Computed values

Compound & Symmetry & System & Method & Remark & Result \\
\hline
LaCeBe$_{26}$ & F432 & - & r²SCAN & - & La 5d projected DOS at the Fermi level (states/eV per La atom) 0.60; La 4f projected DOS at the Fermi level (states/eV per La atom) 0.043; Ce 5d projected DOS at the Fermi level (states/eV per Ce atom) 0.64; Ce 4f projected DOS at the Fermi level (states/eV per Ce atom) 2.43 \\
Li$_{15}$(NH)$_7$(NH$_2$) & Pc & - & r²SCAN & - & electron effective mass 0.62 m_e \\
Y$_4$Ag$_2$ZnAl & R$\bar{3}$m & (10$\bar{1}$0) facet, 7.3 Å thick layer & r²SCAN & - & work function 3.28 eV \\
tetragonal SrTiO3 & I4/mcm & Ti vacancy & r²SCAN & sensitive to the host's soft mode; the perfect host can distort, which the reference lacks; the host may rearrange around v_Ti(0); v_Ti can rearrange into a lower defect & (0/-4) thermodynamic transition level above the valence band edge 0.47 eV \\
Pd$_6$InBi & P4/mmm & - & r²SCAN & - & mean imaginary part of the interband dielectric function from 800 to 2500 nm 47 \\
Ga$_2$SiSe & I$\bar{4}$2d & - & HSE & - & theoretical band gap E$_g$ 1.74 eV \\
Ta$_2$MnFeIr$_2$Zn$_2$ & P$\bar{4}$m2 & - & r²SCAN & - & n(Ta 5d) per atom summed over filled states 4.2; occupied Ta 5d band centre relative to E$_F$ -3.00 eV; n(Mn 3d) per atom summed over filled states 5.7; occupied Mn 3d band centre relative to E$_F$ -3.00 eV; n(Fe 3d) per atom summed over filled states 6.9; occupied Fe 3d band centre relative to E$_F$ -2.07 eV \\
BaSrAl$_2$Ga$_2$O$_8$ & P$\bar{3}$ & - & r²SCAN & - & static dielectric constant 13.7 \\
RbLiErCl$_5$ & C2/c & - & r2SCAN+rVV10 & - & formation energy -2.47 eV/atom \\
amorphous hafnium oxide with a Sb$_3$La metal gate & - & - & r²SCAN & a learned potential made the glass & vacuum work function of the separated metal slab 3.076 eV; work of separation W$_{sep}$ without relaxation 1.536 J/m2 \\
HgZnTe$_2$ & Pmn2$_1$ & negative charge carriers (e⁻) & r2SCAN + spin-orbit coupling & The undoped crystal's own electrons and holes change the coefficient by 10 μV/K or more up to 10¹⁸ per cm³ at 900 K, and the second set's often at heavier doping and lower temperature too. Those values hang on the gap, and on giving electrons and holes the same relaxation time. r2SCAN usually makes a gap too narrow. HSE06 gives these bands a gap of 0.69 eV & Seebeck coefficient α for a doping density of 1e+18/cm³ at 600 K -202 μV/K; Seebeck coefficient α for a doping density of 1e+19/cm³ at 600 K -84 μV/K \\
NaZnP & P4/nmm & - & HSE & - & theoretical lowest direct bandgap 1.652 eV \\